According to r²SCAN+rVV10, AgGa3P2Te2 (P-4m2) has a ρ of 5.33 g/cm^3, an energy relative to competing phases of 62 meV per atom and an atomization energy per atom of 3.39 eV per atom. According to r²SCAN+rVV10, amorphous Al94Nb6 oxide (remark: a learned potential made the glass) has a mass density of 3.337 g/cm^3, a Young's modulus (Y) of 158.842 GPa, a ⟨CN_cation⟩ of 4.695, a mean bond distance of 1.826 Å and a per-atom formation energy of -3.190 eV per atom. At the a learned potential level, amorphous Te0.525As0.28Si0.13Se0.065 shows a mass density of 4.820 g/cm^3, an atomic number density of 30.00 atoms/nm³ and an average coordination number of 2.612. At the r²SCAN level, AsNi2 (P4/nmm) shows a ρ of 8.61 g/cm^3, an energy relative to competing phases of 43 meV per atom, an atomization energy per atom of 4.27 eV per atom and a density of states at the Fermi energy of 0.90 per eV per atom.